r²SCAN gives SrRu2O4 [I41/amd] a G of 47 GPa and an elastic modulus of 127 GPa.
r²SCAN predicts that ZrRuGa [P-62m] has an intraband plasma frequency of 2.30 eV, a Fermi velocity v_F (rms) of 3.52 ×10⁵ m/s, a ρλ of 35.0 ×10⁻¹⁶ Ω m², a minimum plasma energy ħω_p of 1.77 eV, a Drude plasma energy (maximum over directions) of 3.10 eV and a ρ_0λ along the best axis of 22.4 ×10⁻¹⁶ Ω m².
r2SCAN+SOC gives rhombohedral Ca2YNi9 [R-3m, #166] a μ₀M_spin of 0.17 T.
r²SCAN predicts that tetragonal Ca3Mg2Al [P4/mmm, #123] has a width of the energy range where the principal components of Re ε differ in sign of 0.00 eV and an interband ε_2 averaged over 800–2500 nm of 20.
r²SCAN gives trigonal CoNi3Cu2 [P-3m1, #164] a G of 81.7 GPa, an elastic modulus of 215 GPa, a Poisson's ratio ν of 0.32, a theoretical density of 9.19 g cm⁻³, a bulk modulus of 195 GPa and an A^U of 1.2.
HSE gives N on S's site in Ta2Ni3S8 [Pbam] (site 4g at 0.01 0.85 0) a charge-state transition level (+/-) referenced to the VBM of 0.41 eV and a charge-state transition level (+/-) under the CBM of 0.68 eV.
GGA-PBEsol predicts that rhombohedral PbRhCl6 [R-3m, #166] (lattice parameters set to BaRhCl6 values) has a net magnetization of 0.11 μB per atom.
r²SCAN predicts that monoclinic BaMnSi2S6 [C2/c, #15] (calculated at 600 K) has a lattice thermal conductivity κ_L in the a direction of 0.77 W/(m·K), a lattice thermal conductivity along the b axis of 0.64 W/(m·K) and a κ_lat (c axis) of 1.1 W/(m·K).
vdW-DF-C09 gives the monoclinic La3RuSn(010) surface [P21/m, #11] (7.2 Å slab) a DOS near E_F (about ±0.2 eV) of 0.825 states/eV per atom.
r2SCAN+rVV10 gives Cs3Lu2Cl9 [R-3c] (at 300 K) a κ_lat of 0.45 W/(m·K), a lattice thermal conductivity κ_pure of isotopically pure material of 0.46 W/(m·K), a lattice thermal conductivity of a polycrystal with 100 nm grains of 0.40 W/(m·K), a thermal diffusivity due to phonons of 0.35 mm²/s, a ρc_v of 1.30 MJ/(m³ K) and a heat-capacity-weighted mean anharmonic linewidth relative to frequency (%) of 5.6.
r²SCAN predicts that LaYNb [P4/nmm] has a η_Q(Y) of 0.00, a niobium electric field gradient (V_zz) of 9.80 ×10²¹ V/m², a η_Q(Nb) of 0.00 and an absolute value of the nuclear quadrupole coupling constant of niobium of 75.8 MHz.
r²SCAN gives BiZn2VO6 [P-1] a pressure derivative of the band gap of -41.8 meV/GPa, a calculated slope of E_g versus the natural logarithm of volume of 3.37 eV, a calculated logarithmic volume derivative of the minimum direct bandgap of 3.53 eV and a bulk modulus of 80.7 GPa.
r²SCAN gives tetragonal CaAu4Cd2 [I4/mmm, #139] a phonon energy at 50% accumulation of the 77 K electrical resistivity of 6.6 meV.
r2SCAN+rVV10 gives orthorhombic CsBa2I5 [Immm, #71] an electron effective mass along the b axis of 0.68 m_e, a m_e* along a of 0.69 m_e and a c-axis electron effective mass of 1.1 m_e.
GGA-PBEsol gives tetragonal Zr3Zn [P4/mmm, #123] a volume of 20.2 Å^3/atom.
GGA-PBEsol gives ZrVW2N2 [Amm2] a volume of 12.5 Å^3/atom.